Within PBE+U, Gd₅Fe₂B₆ (space group #166) is found to have a total magnetic moment per formula unit of 35.16 μB.

Within r²SCAN, HfTaNb₄ (space group #123) is found to have a magnetic moment per formula unit of 0.00 μB.

MnPdF₅ (space group #2) was studied in r²SCAN, where its magnetic moment equals 4.00 μB/formula unit.

orthorhombic perovskite BaTiO₃ was studied in r2SCANh, where its total magnetic moment equals 0.00 μB/formula unit.

alpha-SnO (space group P4/nmm) was studied in r2SCAN+U+rVV10, where its total magnetic moment per formula unit equals 0.00 μB.

Within r²SCAN, MgRu₂Si (space group #225) is found to have a net moment of 0.00 μB/formula unit.

marcasite LiO₂ was studied in r²SCAN, where its magnetic moment equals 0.00 μB per formula unit.

Within r2SCAN+U, Cr₂VO₆ (space group #12) is found to have a net magnetic moment of 5.00 μB/formula unit.

Ca5(AsO4)3Cl (space group P63) was studied in r²SCAN, where its net moment equals 0.00 μB/formula unit.

Within r²SCAN, Ca₃(BO₃)As (space group #194) is found to have a total spin moment of 0.00 μB per formula unit.

Within PBE, Nb₆RhSb (space group #200) is found to have a magnetic moment per formula unit of 0.00 μB.

VWSi₂ (space group #10) was studied in r²SCAN (remark: the magnetic order is undecided), where its total magnetic moment equals 0.00 μB/formula unit.